r2SCAN meta-GGA run on Ca₆Mg₂Rh (Fm3̄m) finished: colour CIELAB (L*) = 86, colour CIELAB (a*) = 0.00, colour CIELAB (b*) = 11, colour CIELAB (C*) = 11
DD-r2SCANH run on YAP (yttrium monoaluminate), uniaxial strain ∥ [100]: +2.4% finished: calculated smallest direct gap = 8.690 eV
the RPA on a second structure type (on r2SCAN's orbitals) run on NaSrP (P4/nmm), type: half-Heusler finished: relative energy of the half-Heusler form by the RPA = -4 meV per atom, absolute RPA energy difference from the half-Heusler form = 4 meV per atom
r2SCAN meta-GGA run on Sr₄Au₂N (I4/mmm) finished: daylight through a 10 nm film = 57 %, width of hyperbolic range = 0.00 eV, mean interband ε2 from 800 to 2500 nm = 18
r2SCAN meta-GGA run on Y5NS5 (C2/m) finished: field gradient Vzz (N) = 1.85 ×10²¹ V/m², field gradient's asymmetry (N) = 0.51, quadrupole coupling size (N) = 0.914 MHz, highest NQR line (N) = 0.801 MHz
r2SCAN + SOC run on AgCuHgSnS₄ (I4̄) (remark: The undoped crystal's own electrons and holes change the coefficient by 10 μV/K or more up to 10¹⁹ per cm³ at 300 K, up to 10²⁰ at 600 K and up to 10²⁰ at 900 K, and the second set's often at heavier doping and lower temperature too. Those values, of which some even have their sign reversed, hang on the gap, and on giving electrons and holes the same relaxation time. r2SCAN usually makes a gap too narrow. HSE06 gives these bands a gap of 0.72 eV) finished: undoped carriers of each sign (300 K) = 1.1e+18 per cm³, undoped carriers of each sign (600 K) = 6.5e+18 per cm³, undoped carriers of each sign (900 K) = 1.8e+19 per cm³
r2SCAN meta-GGA run on La₉ScSn₂ (P4/mmm), neutral La-site vacancy (VLa) (site 4 of 4), 24-site supercell, all Δμ = 0 relative to the elemental phases finished: defect formation energy = 1.0 eV
r2SCAN+rVV10 run on SrPu₄S₈ (C2/m) finished: sizes of spin moments (with spin-orbit coupling, Pu) = 4.17 μB, net spin moment (with spin-orbit coupling) = 17.38 μB per formula unit
DFT (PBEsol) run on MgCdZnO₃ (P6₃mc), neutral Zn-site vacancy (VZn), 48-atom supercell (remark: doubtful: the moment doesn't fit the electron count, so bands are partly filled on this k-mesh) finished: net spin moment of the cell = 0.945 μB, largest spin moment on one atom = 0.345 μB
r2SCAN meta-GGA run on ordered Hf₁.₅Zr₀.₅Rh (P4mm) finished: absorption of a small sphere in water (400 to 700 nm) = 13 μm²/μm³, absorption of a small sphere in water (700 to 1350 nm) = 5.6 μm²/μm³
r2SCAN + SOC run on In₂AlAsSe₃ (Cm), positive charge carriers (holes) (remark: The undoped crystal's own electrons and holes change the coefficient by 10 μV/K or more up to 10¹⁸ per cm³ at 900 K, and the second set's often at heavier doping and lower temperature too. Those values hang on the gap, and on giving electrons and holes the same relaxation time. r2SCAN usually makes a gap too narrow. HSE06 gives these bands a gap of 1.36 eV) finished: highest power factor over relaxation time (300 K) = 12 ×10¹⁰ W/(m K² s), highest power factor over relaxation time (600 K) = 21 ×10¹⁰ W/(m K² s), highest power factor over relaxation time (900 K) = 27 ×10¹⁰ W/(m K² s)
HSE06 hybrid DFT run on NbVMoO6 (C2/c) finished: calculated band gap = 0.8 eV